Calculated properties

* HfGeTe3 [Pnma]: r2SCAN+rVV10 shifted to the HSE06 gap theoretical absorption onset relative to the band gap 0.13 eV, absorption threshold for vertical transitions at α = 10 μm⁻¹ 1.23 eV, α_dir(589 nm) 20 per μm, ideal solar conversion efficiency of a 0.5 micron thick PV cell without phonon-assisted absorption 15.3 %
* MgAg7Ga2Sn2 [Cmmm]: DFT (r2SCAN) reflectance at 450 nm 72 %, reflectance at 550 nm 72 %, reflectance at 633 nm 73 %, reflectance at 650 nm 74 %
* Cs2MgZn2Te4 [Ibam]: DFT (r2SCAN) theoretical density 4.72 g cm⁻³, energy relative to competing phases 6 meV per atom, cohesive energy 2.66 eV per atom
* Sr2BiAs2 [P4/mbm]: r2SCAN+rVV10 magnitude of e²qQ/h at the Bi site 671 MHz, Bi NQR frequency ν_NQR (highest line) 112 MHz, electric field gradient Vzz at As 19.8 ×10²¹ V/m², electric field gradient asymmetry η at the arsenic nucleus 0.07, magnitude of e²qQ/h at the As site 149 MHz, As NQR frequency ν_NQR (highest line) 74.4 MHz
* hexagonal LaSeF(0001) deposited on cubic AlAs(111)A, coincidence cell 3: r2SCAN+rVV10 with HSE06 band edges VBO (film − the substrate) -0.659 eV, CBO (film − the substrate) -0.191 eV
* HfZr3Se6 [C2/m]: r2SCAN+rVV10 shear modulus 44 GPa, Young modulus 111 GPa
* Ba2GaBiAs [P21/m]: r2SCAN+rVV10 bismuth 6s band centre (filled states only, Fermi level at zero) -11.03 eV, number of 6p electrons per bismuth atom in filled states 4.0, bismuth 6p band centre (filled states only, Fermi level at zero) -2.32 eV, number of 4s electrons per arsenic atom in filled states 1.7, arsenic 4s band centre (filled states only, Fermi level at zero) -10.28 eV, number of 4p electrons per arsenic atom in filled states 4.5
* Fm-3m BaF2(111) on Fm-3m BaO(100): r2SCAN+rVV10 with HSE06 band edges VBO (film − the substrate) -4.27 eV, CBO (film − the substrate) 1.34 eV
* YSi on SiGe(110): DFT (r2SCAN) specific interface energy γi 0.707 J/m²
* La13Ag2 [P-1]: DFT (r2SCAN) Drude plasma frequency 1.63 eV, Fermi velocity vF (rms) 1.70 ×10⁵ m/s, λ × ρ0 34.8 ×10⁻¹⁶ Ω m², ωp,min 1.47 eV, ωp,max 1.75 eV, resistivity × MFP along the best axis 31.2 ×10⁻¹⁶ Ω m²
* Ca5Si3 on Si(110): r2SCAN with HSE06 band edges electron injection barrier 0.598 eV, hole injection barrier 0.521 eV
* PrRu2B2 [Fddd]: DFT (r2SCAN) stiffness coefficient c11 238 GPa, stiffness coefficient c12 149 GPa, stiffness coefficient c13 163 GPa, stiffness coefficient c22 314 GPa, stiffness coefficient c23 106 GPa, stiffness coefficient c33 259 GPa
* Ba2Ta2O7 [C2/m]: DFT (r2SCAN) bandgap pressure coefficient αP 13.7 meV/GPa, theoretical hydrostatic deformation potential of the gap (dE_g/dlnV) -0.71 eV, theoretical dE_g^dir/d ln V -0.76 eV, bulk modulus under hydrostatic loading 52.3 GPa
* Gd2HfO5 [Cmcm]: r2SCAN shifted to the HSE06 gap absorption threshold for vertical transitions at α = 1 μm⁻¹ 5.78 eV, theoretical absorption onset relative to the band gap 0.35 eV, absorption threshold for vertical transitions at α = 10 μm⁻¹ 6.39 eV, α_dir(589 nm) 0.00 per μm, ideal solar conversion efficiency of a 0.5 micron thick PV cell without phonon-assisted absorption 0.0 %
* Ba2Sr3Au2 [C2/m]: DFT (r2SCAN) stiffness coefficient c11 24.6 GPa, stiffness coefficient c12 11.7 GPa, stiffness coefficient c13 9.5 GPa, stiffness coefficient c22 36.0 GPa, stiffness coefficient c23 11.0 GPa, stiffness coefficient c33 28.8 GPa
* Sr2Pt3ZnSi4 [P-4m2]: DFT (r2SCAN) resistivity × MFP, worst axis 27.6 ×10⁻¹⁶ Ω m²
* ordered Hf0.25Ti0.75N [Pmm2]: hybrid DFT (HSE06) average DOS within approximately ±0.2 eV of the Fermi level 0.232 states/eV per atom
* Be2(BO3)F [R-3c]: DFT (r2SCAN) bandgap pressure coefficient αP 18.1 meV/GPa, theoretical hydrostatic deformation potential of the gap (dE_g/dlnV) -2.19 eV, theoretical dE_g^dir/d ln V -2.19 eV, bulk modulus under hydrostatic loading 121 GPa
* Sr4V3O10 [I4/mmm], (101) surface, ending in Sr over O, Sr and O: DFT (r2SCAN) work function 1.88 eV
* moganite (SiO2) [C2/c], Al on Si's site, site 8f at 0.17 0.25 0.15, in the growth that favours it most: r2SCAN with HSE06 band edges (remark: further charges may be stable) ΔHf (EF = E_VBM + Eg/2) 0.41 eV
* YbNi2Si2 [I4/mmm]: DFT (r2SCAN) DOS at EF with SOC 1.44 per eV per atom
* Cu5ZnAl4 [P4/mmm]: DFT (r2SCAN) stiffness coefficient c11 141 GPa, stiffness coefficient c12 132 GPa, stiffness coefficient c13 138 GPa, stiffness coefficient c33 140 GPa, stiffness coefficient c44 95.0 GPa, stiffness coefficient c66 77.5 GPa
* Zr2Si [Pnma], +1.2% biaxial strain in the (001) plane: DFT (r2SCAN) average DOS within approximately ±0.4 eV of the Fermi level 0.842 states/eV per atom, strain energy 3.137 meV per atom, mean in-plane stress σ∥ (positive = tensile) 2.219 GPa
* Ba2Pd3P [Pmm2]: DFT (r2SCAN) number of 5p electrons per barium atom in filled states 6.0, barium 5p band centre (filled states only, Fermi level at zero) -13.38 eV, number of 4d electrons per palladium atom in filled states 9.5, palladium 4d band centre (filled states only, Fermi level at zero) -2.65 eV, number of 3p electrons per phosphorus atom in filled states 4.1, phosphorus 3p band centre (filled states only, Fermi level at zero) -2.90 eV
* CdSeO4·H2O [P21/c]: DFT (r2SCAN) (remark: without LO-TO splitting) top zone-centre optical mode 3322 cm⁻¹
* AgAl3Sb2Te2 [P-4m2]: PBEsol, with HSE06's band energies μ(m*_DOS/m0)^(3/2) for holes 82 cm² V⁻¹ s⁻¹, ab-plane hole mobility μh for tetragonal, trigonal or hexagonal symmetry 410 cm² V⁻¹ s⁻¹
* CaMg3Si4O12 [C2]: DFT (r2SCAN) me* along c 0.45 m_0, effective mass of electrons along the crystallographic b axis 0.48 m_0, electron effective mass perpendicular to the bc plane 0.49 m_0
* SrTeO3·H2O [P21/c], holes: HSE06 with spin–orbit coupling (remark: The holes are so heavy that they may hop rather than move in bands, which the calculation assumes) 300 K Seebeck coefficient when doped to 1e+18 carriers per cubic centimeter 677 μV/K, 300 K Seebeck coefficient when doped to 1e+19 carriers per cubic centimeter 479 μV/K, 300 K Seebeck coefficient when doped to 1e+20 carriers per cubic centimeter 285 μV/K, 300 K Seebeck coefficient when doped to 1e+21 carriers per cubic centimeter 108 μV/K
* Na2PbPuS4 [P2/m]: DFT (r2SCAN) maximum spin moment within an atomic sphere 4.10 Bohr magnetons
* CaY2ZrO6 [R3], vacancy on the calcium sublattice, in the growth that favours it most: r2SCAN with HSE06 band edges (remark: further charges may be stable) ΔEf(q = +2) with the Fermi energy at the VBM 1.90 eV, ΔEf(q = +1) with the Fermi energy at the VBM 3.09 eV, ΔEf(q = 0) with the Fermi energy at the VBM 4.53 eV, ΔEf(q = -1) with the Fermi energy at the VBM 5.19 eV, ΔEf(q = -2) with the Fermi energy at the VBM 6.95 eV
* Pt5Ga [P-62m]: DFT (r2SCAN) average DOS within approximately ±0.2 eV of the Fermi level 0.976 states/eV per atom
* NbV2Ir3 [P4/mmm]: DFT (r2SCAN) magnitude of e²qQ/h at the V site 1.27 MHz, V NQR frequency ν_NQR (highest line) 0.272 MHz